Simulation summary

Formula; Theory; Result
face-centered cubic platinum; LAK; density of states within about 0.4 eV of the Fermi level 1.520 states/eV per atom
C15 TaCo2; rSCAN; "density of states within about 0.4 eV of the Fermi level 1.002 states/eV per atom; spin polarisation near the Fermi level 1.37 %; largest spin moment on one atom 1.402 μB"